DFT results

r²SCAN+rVV10 run on monoclinic Rb5GaBr6 in C2/m, monoclinic finished: mean Bader atomic volume of rubidium = 29.3 Å^3, mean Bader atomic volume of gallium = 27.1 Å^3, mean Bader atomic volume of bromine = 46.8 Å^3
r²SCAN+U run on rhombohedral KNa2UBr6 in R3, rhombohedral finished: mean Bader atomic volume of potassium = 22.4 Å^3, mean Bader atomic volume of sodium = 10.0 Å^3, mean Bader atomic volume of uranium = 23.4 Å^3, mean Bader atomic volume of bromine = 44.9 Å^3
r²SCAN+rVV10 run on Ba3LaBiS6 in R-3c finished: mean Bader atomic volume of barium = 27.1 Å^3, mean Bader atomic volume of lanthanum = 22.5 Å^3, mean Bader atomic volume of bismuth = 20.2 Å^3, mean Bader atomic volume of sulfur = 31.8 Å^3
r²SCAN+rVV10 run on RbReCl4 in Cmcm finished: mean Bader atomic volume of rubidium = 27.2 Å^3, mean Bader atomic volume of rhenium = 13.3 Å^3, mean Bader atomic volume of chlorine = 28.4 Å^3